First-principles data

Calculations on CsSmMnSe3 (Cmcm) with r2SCAN+rVV10 and HSE06 yield a highest polar longitudinal frequency of 263 cm-1.
With r2SCAN and r2SCAN+rVV10, we obtain for SrSn2Te3 (P-3m1) a highest polar longitudinal frequency of 161 cm-1.
Calculations on Ba2ZnMoN4 (Pmmn) with r2SCAN meta-GGA yield a highest polar longitudinal frequency of 924 cm-1.
Calculations on Ca4As2Se (Fd-3m) with r2SCAN and r2SCAN+rVV10 yield a highest polar longitudinal frequency of 260 cm-1.
Calculations on CsYHgSe3 (Cmcm) with r2SCAN and r2SCAN+rVV10 yield a highest polar longitudinal frequency of 216 cm-1.
With r2SCAN+U and HSE06, we obtain for tetragonal spinel FeCr2O4 a highest polar longitudinal frequency of 708 cm-1.
Calculations on Ba3Se2S (C2/c) with r2SCAN and r2SCAN+rVV10 yield a highest polar longitudinal frequency of 221 cm-1.
Calculations on KHo2CuSe4 (Cmcm) with r2SCAN and r2SCAN+rVV10 yield a highest polar longitudinal frequency of 221 cm-1.
Calculations on SrBiSbO6 (P-31c) with r2SCAN meta-GGA yield a highest polar longitudinal frequency of 649 cm-1.
Calculations on Ag3CuF6 (P21/c) with r2SCAN and HSE06 yield a highest polar longitudinal frequency of 484 cm-1.
With r2SCAN+U and HSE06, we obtain for Cs3Fe2F9 (P63/mmc) a highest polar longitudinal frequency of 583 cm-1.
With r2SCAN meta-GGA, we obtain for GaVO4 (Pnc2) a highest polar longitudinal frequency of 873 cm-1.